Calculated properties

compound  space group  method  electron density-of-states effective mass [m_e]  effective conduction band density of states (300 K) [cm^-3]  gap to the next-higher conduction band in the same spin channel [eV]  spin splitting between the conduction band edges [eV]  valence band DOS mass [m_e]  Nv at room temperature [cm^-3]
K3U2ZrO9  P3m1, No. 156  r²SCAN+U  28  3.7e+21  0.44  0.03  26  3.3e+21